First-principles data

Task: estimate the r²SCAN result for La10In3Sb3 [P-62m].
Answer: E above hull 35 meV atom⁻¹, energy of cohesion 4.22 eV/atom, N(E$_F$) 0.61 per eV per atom, γ$_{band}$ 23.0 mJ/(mol K²), volumetric mass density 6.36 g/cm^3 and formation energy E$_f$ calculated with spin–orbit coupling (SOC) -0.840 eV/atom

Task: estimate the PBEsol+DMFT result for Zn$_3$CoLa [No. 221] (at a pressure of 5 GPa).
Answer: Sommerfeld coefficient γ 15.075 mJ/(mol K²)